SrNb2O6 (space group P21/c), Tb on Sr's site
functional: r2SCAN with HSE06 band edges
remark: further charges may be stable
unpaired electrons outside 4f shells (charge +1): 0.00
unpaired electrons outside 4f shells (charge 0): 1

monoclinic Tb3ONSe2 (space group C2/m, no. 12), point defect Vac_Tb, 4i site at (0.19, 0, 0.68)
functional: r2SCAN with HSE06 band edges
unpaired electrons outside 4f shells (charge +3): 0.00
unpaired electrons outside 4f shells (charge +2): 1
unpaired electrons outside 4f shells (charge +1): 0.00
unpaired electrons outside 4f shells (charge -1): 0.00
unpaired electrons outside 4f shells (charge -2): 1
unpaired electrons outside 4f shells (charge -3): 0.00